DFT results

Task: estimate the r2SCAN+rVV10 result for GeTe2 (P-3m1, No. 164).
Answer: volume of the conventional unit cell 81.63 Å³, number of atoms in the cell 3 and volume per atom 27.21 Å³

Q: What does PBEsol give for TaV2MoP4 (Pmm2)?
A: The volume of the conventional unit cell (8 atoms) is 111.0 Å³ and the volume per atom is 13.87 Å³.